{"compound": "MnVO4", "space_group": "Imma", "method": "r2SCAN meta-GGA", "unit cell volume (Z = 4) [Å³]": 247.9}
{"compound": "Zr2Te3SeCl4", "space_group": "Cm, No. 8", "method": "DFT (PBEsol)", "remark": "doubtful: it relaxed to a cell whose proportions differ from the given one's by over 8%", "unit cell volume (20 atoms) [Å³]": 559.0}